BeS(111)B on top of BAs(111)A, coincidence cell 2 by HSE06 (remark: not checked against measurements) -> valence offset (film less substrate) -2.93 eV, conduction offset (film less substrate) -0.61 eV